First-principles data

PBEsol run on calcium silver phosphide CaAgP [No. 189] finished: unit-cell volume (9 atoms) = 172.1 Å³
r2SCAN+U run on copper vanadium oxide Cu5V2O10 [No. 2] finished: volume of the conventional unit cell (17 atoms) = 205.2 Å³